{"formula": "silicon ditelluride", "sg": "Ibam", "xc": "vdW-DF-cx", "lowest zone-center optical phonon frequency (negative if imaginary) [cm⁻¹]": 69.28}
{"formula": "aluminium monosulfide", "sg": "C2/m", "xc": "r2SCAN+rVV10", "me* along b [m_0]": 0.45, "electron effective mass in a direction tilted 10 degrees from the a axis [m_0]": 0.55, "conduction-band effective mass at 10° from the normal to the (001) plane [m_0]": 1.1}